Simulation summary

## hexagonal LuS (lutetium monosulfide) (P-6m2, no. 187)
a calculation of the electrons' pair interaction (RPA screening on LDA's bands, with Morel-Anderson retardation) results
μ* (ħω_ph = 25 meV): 0.20